Calculated properties

We ran DFT (r2SCAN) on Dy5NiPb3 in P6_3/mcm, #193 (remark: metallic, and in good metals electrons carry most of the heat) and found that its bulk over shear modulus is 1.77, its longitudinal sound speed is 3.31 km/s, its transverse sound speed is 1.88 km/s, its mean sound speed is 2.09 km/s, its Debye temperature is 208 K and its minimum lattice thermal conductivity is 0.44 W/(m K). When BiLaO$_{2}$Se in I4mm, tetragonal (keeping the LaBiO$_{2}$Te lattice) is calculated with DFT (PBEsol), the lowest optical phonon at the zone centre (negative if imaginary) is 37.56 cm⁻¹.